DFT results

Task: estimate the r²SCAN+rVV10 result for Gd3Au3Bi4 in I-43d.
Answer: Pugh's ratio B/G 2.04, longitudinal sound velocity vL 3.29 km/s, transverse elastic wave velocity vt 1.79 km/s, Debye-averaged speed of sound 2.00 km/s, T_Debye 201 K and minimal lattice thermal conductivity (k_min) 0.44 W/(m·K)

Task: estimate the r2SCAN result for ordered Hf1.5Ti0.5Rh in P4mm (remark: metallic, and in good metals electrons carry most of the heat).
Answer: Pugh's ratio B/G 2.45, longitudinal sound velocity vL 4.48 km/s, transverse elastic wave velocity vt 2.30 km/s, Debye-averaged speed of sound 2.58 km/s, T_Debye 294 K and minimal lattice thermal conductivity (k_min) 0.74 W/(m·K)

Task: estimate the r2SCAN result for ScMg2HfPd4 in R-3m (remark: metallic, and in good metals electrons carry most of the heat).
Answer: Pugh's ratio B/G 3.43, longitudinal sound velocity vL 4.46 km/s, transverse elastic wave velocity vt 2.05 km/s, Debye-averaged speed of sound 2.30 km/s, T_Debye 267 K and minimal lattice thermal conductivity (k_min) 0.72 W/(m·K)

Q: What does r2SCAN give for MnSc2ZrS6 in R3?
A: The Pugh's ratio B/G is 2.33, the longitudinal sound velocity vL is 6.20 km/s, the transverse elastic wave velocity vt is 3.24 km/s, the Debye-averaged speed of sound is 3.62 km/s, the T_Debye is 391 K and the minimal lattice thermal conductivity (k_min) is 0.93 W/(m·K).

Task: estimate the r2SCAN result for Ba5Bi2O10 in Cc.
Answer: Pugh's ratio B/G 2.12, longitudinal sound velocity vL 3.77 km/s, transverse elastic wave velocity vt 2.03 km/s, Debye-averaged speed of sound 2.26 km/s, T_Debye 255 K and minimal lattice thermal conductivity (k_min) 0.62 W/(m·K)

Q: What does r2SCAN give for BaAu2SnSi in P4/nmm (remark: metallic, and in good metals electrons carry most of the heat)?
A: The Pugh's ratio B/G is 2.44, the longitudinal sound velocity vL is 3.50 km/s, the transverse elastic wave velocity vt is 1.80 km/s, the Debye-averaged speed of sound is 2.02 km/s, the T_Debye is 209 K and the minimal lattice thermal conductivity (k_min) is 0.48 W/(m·K).

Q: What does r²SCAN+rVV10 give for Y2GeSe4 in Fd-3m?
A: The Pugh's ratio B/G is 5.71, the longitudinal sound velocity vL is 3.70 km/s, the transverse elastic wave velocity vt is 1.39 km/s, the Debye-averaged speed of sound is 1.58 km/s, the T_Debye is 154 K and the minimal lattice thermal conductivity (k_min) is 0.38 W/(m·K).

Q: What does r2SCAN give for Y3IrPd2Sn3 in P-62m (remark: metallic, and in good metals electrons carry most of the heat)?
A: The Pugh's ratio B/G is 2.54, the longitudinal sound velocity vL is 4.38 km/s, the transverse elastic wave velocity vt is 2.23 km/s, the Debye-averaged speed of sound is 2.50 km/s, the T_Debye is 267 K and the minimal lattice thermal conductivity (k_min) is 0.63 W/(m·K).

Q: What does r2SCAN give for La2MgHfO6 in P21/c?
A: The Pugh's ratio B/G is 1.88, the longitudinal sound velocity vL is 5.95 km/s, the transverse elastic wave velocity vt is 3.32 km/s, the Debye-averaged speed of sound is 3.70 km/s, the T_Debye is 467 K and the minimal lattice thermal conductivity (k_min) is 1.3 W/(m·K).

Q: What does r2SCAN give for HfZr2PdCu2Al3 in Amm2 (remark: metallic, and in good metals electrons carry most of the heat)?
A: The Pugh's ratio B/G is 1.81, the longitudinal sound velocity vL is 5.72 km/s, the transverse elastic wave velocity vt is 3.23 km/s, the Debye-averaged speed of sound is 3.59 km/s, the T_Debye is 418 K and the minimal lattice thermal conductivity (k_min) is 1.0 W/(m·K).

Q: What does r2SCAN give for Ca4ZrTa3N8 in R-3m (remark: metallic, and in good metals electrons carry most of the heat)?
A: The Pugh's ratio B/G is 1.34, the longitudinal sound velocity vL is 7.29 km/s, the transverse elastic wave velocity vt is 4.46 km/s, the Debye-averaged speed of sound is 4.93 km/s, the T_Debye is 636 K and the minimal lattice thermal conductivity (k_min) is 1.7 W/(m·K).

Task: estimate the r2SCAN result for CuAgGa4 in P4/mmm (remark: metallic, and in good metals electrons carry most of the heat).
Answer: Pugh's ratio B/G 2.85, longitudinal sound velocity vL 4.00 km/s, transverse elastic wave velocity vt 1.96 km/s, Debye-averaged speed of sound 2.20 km/s, T_Debye 252 K and minimal lattice thermal conductivity (k_min) 0.65 W/(m·K)

Q: What does r2SCAN give for CuRhSe4 in P2/m (remark: metallic, and in good metals electrons carry most of the heat)?
A: The Pugh's ratio B/G is 1.52, the longitudinal sound velocity vL is 3.81 km/s, the transverse elastic wave velocity vt is 2.25 km/s, the Debye-averaged speed of sound is 2.49 km/s, the T_Debye is 271 K and the minimal lattice thermal conductivity (k_min) is 0.61 W/(m·K).

Q: What does r²SCAN+rVV10 give for BaCuBi in P6_3/mmc?
A: The Pugh's ratio B/G is 1.52, the longitudinal sound velocity vL is 3.37 km/s, the transverse elastic wave velocity vt is 2.00 km/s, the Debye-averaged speed of sound is 2.21 km/s, the T_Debye is 212 K and the minimal lattice thermal conductivity (k_min) is 0.42 W/(m·K).

Q: What does r²SCAN+rVV10 give for W3MoTe2Se6 in P3m1?
A: The Pugh's ratio B/G is 1.35, the longitudinal sound velocity vL is 3.34 km/s, the transverse elastic wave velocity vt is 2.04 km/s, the Debye-averaged speed of sound is 2.25 km/s, the T_Debye is 240 K and the minimal lattice thermal conductivity (k_min) is 0.53 W/(m·K).

Q: What does r2SCAN give for SrBiPtO6 in P312 (remark: metallic, and in good metals electrons carry most of the heat)?
A: The Pugh's ratio B/G is 2.55, the longitudinal sound velocity vL is 4.44 km/s, the transverse elastic wave velocity vt is 2.25 km/s, the Debye-averaged speed of sound is 2.52 km/s, the T_Debye is 304 K and the minimal lattice thermal conductivity (k_min) is 0.81 W/(m·K).

Task: estimate the r2SCAN result for Ti2Ni2Sb in P4/mbm (remark: metallic, and in good metals electrons carry most of the heat).
Answer: Pugh's ratio B/G 2.57, longitudinal sound velocity vL 5.58 km/s, transverse elastic wave velocity vt 2.82 km/s, Debye-averaged speed of sound 3.16 km/s, T_Debye 383 K and minimal lattice thermal conductivity (k_min) 1.0 W/(m·K)

Q: What does r2SCAN give for Ca2HfS4 in Cmmm?
A: The Pugh's ratio B/G is 1.45, the longitudinal sound velocity vL is 5.03 km/s, the transverse elastic wave velocity vt is 3.02 km/s, the Debye-averaged speed of sound is 3.34 km/s, the T_Debye is 340 K and the minimal lattice thermal conductivity (k_min) is 0.72 W/(m·K).

Task: estimate the r²SCAN+rVV10 result for N2TeS2 in C2/m.
Answer: Pugh's ratio B/G 1.58, longitudinal sound velocity vL 3.15 km/s, transverse elastic wave velocity vt 1.85 km/s, Debye-averaged speed of sound 2.05 km/s, T_Debye 213 K and minimal lattice thermal conductivity (k_min) 0.46 W/(m·K)

Task: estimate the r²SCAN+rVV10 result for BaSr3Ni in I4mm (remark: metallic, and in good metals electrons carry most of the heat).
Answer: Pugh's ratio B/G 1.47, longitudinal sound velocity vL 2.89 km/s, transverse elastic wave velocity vt 1.73 km/s, Debye-averaged speed of sound 1.91 km/s, T_Debye 160 K and minimal lattice thermal conductivity (k_min) 0.28 W/(m·K)

Task: estimate the r²SCAN+U result for h-yttrium manganite in P6_3cm.
Answer: Pugh's ratio B/G 2.14, longitudinal sound velocity vL 7.24 km/s, transverse elastic wave velocity vt 3.88 km/s, Debye-averaged speed of sound 4.33 km/s, T_Debye 557 K and minimal lattice thermal conductivity (k_min) 1.6 W/(m·K)

Task: estimate the r2SCAN result for MgCo3B2 in P6/mmm (remark: metallic, and in good metals electrons carry most of the heat).
Answer: Pugh's ratio B/G 1.72, longitudinal sound velocity vL 7.87 km/s, transverse elastic wave velocity vt 4.50 km/s, Debye-averaged speed of sound 5.00 km/s, T_Debye 693 K and minimal lattice thermal conductivity (k_min) 2.0 W/(m·K)

Task: estimate the r2SCAN result for β-calcium borohydride in P4_2/m.
Answer: Pugh's ratio B/G 1.76, longitudinal sound velocity vL 5.45 km/s, transverse elastic wave velocity vt 3.10 km/s, Debye-averaged speed of sound 3.44 km/s, T_Debye 495 K and minimal lattice thermal conductivity (k_min) 1.5 W/(m·K)

Q: What does r2SCAN give for SrYPt2P2 in P-3m1 (remark: metallic, and in good metals electrons carry most of the heat)?
A: The Pugh's ratio B/G is 2.28, the longitudinal sound velocity vL is 4.55 km/s, the transverse elastic wave velocity vt is 2.39 km/s, the Debye-averaged speed of sound is 2.68 km/s, the T_Debye is 291 K and the minimal lattice thermal conductivity (k_min) is 0.69 W/(m·K).